First-principles data

We ran r2SCAN+D3(BJ) on Mg₂Y₂Cu₂As₃P (Cm, monoclinic) and found that its cell volume V is 394.4 Å³ and its number of formula units Z is 2.

We ran r2SCAN meta-GGA on Ca₃Ag₄Si₄ (Immm, orthorhombic) and found that its unit-cell volume is 458.9 Å³ and its number of formula units Z is 2.

When Mn₂SiO₆ (Pnnm, orthorhombic) is calculated with r2SCAN+U, the cell volume V is 157.5 Å³ and the number of atoms in the cell is 18.

We ran GFN1-xTB (tight binding) on Al₅P₂As₃ (I4̄m2, tetragonal) and found that its unit cell volume is 430.6 Å³ and its number of formula units Z is 2.